First-principles data

## CaGa2Sb2O7 in R32
HSE06 results
remark: or more
HSE06 electron effective mass along the heaviest direction: 50 m0